formula & symmetry & case & theory & a-axis lattice thermal conductivity of a single 100 nm grain [W/mK] & lattice thermal conductivity along the b axis within a single 100 nm grain [W/mK] & phonon thermal conductivity in the c direction inside one 100 nm grain [W/mK] \\
\hline
Sn$_{2}$TeAt$_{2}$ & R$\bar{3}$m & 300 K & r2SCAN+rVV10 & 1.0 & 1.0 & 0.37 \\
ZnAlCrO$_{4}$ & Imma & 600 K & r2SCAN+U & 9.1 & 9.1 & 8.8 \\